Computed values

I-42d SiO2(100) on P63/mmc Ti(0001)
functional: r2SCAN+rVV10
remark: an idealized interface; this method failed its lab check
frozen-ion inverse interfacial capacitance: -2.9 m²/F
added EOT (electronic response only): -1.0 Å